At the r2SCAN meta-GGA level, Ag2HgGeSSe3 (space group Cm) shows a cell volume (Z = 2) of 409.1 Å³.

According to r2SCAN meta-GGA, cubic Al4CoRu3 intermetallic (space group Im-3m, no. 229) has a cell volume V (Z = 2) of 205.6 Å³.

According to HSE06 hybrid DFT, RbTlCuAuI4 (space group C2) has a volume of the conventional unit cell (16 atoms) of 682.7 Å³.

At the DFT (PBE) level, hexagonal platinum germanide (Pt2Ge) (space group P6_3/mmc, no. 194) shows a unit cell volume of 95.90 Å³ and a number of formula units Z of 2.

At the DFT (PBEsol) level, rhombohedral La2PtAl3 intermetallic (space group R-3m, no. 166) shows a unit cell volume (hexagonal axes) of 370.4 Å³, a number of atoms in the cell of 18 and a volume per atom of 20.58 Å³.

At the DFT (PBEsol) level, BaTeI (space group Immm) shows a unit cell volume of 501.0 Å³ and a number of atoms in the cell of 12.

At the r2SCAN+rVV10 level, cubic magnesium tin oxide (Mg3SnO) (space group Pm-3m, no. 221) shows a cell volume V (Z = 1) of 81.39 Å³ and a volume per atom of 16.28 Å³.

According to r2SCAN meta-GGA, hexagonal niobium molybdenum nickel silicide (NbMoNi3Si) (space group P6_3mc, no. 186) has a unit cell volume of 149.8 Å³ and a number of formula units Z of 2.